DFT results

Q: What does PBEsol give for TiCu2Se2Te (Imm2)?
A: The cell volume (12 atoms) is 271.9 Å³.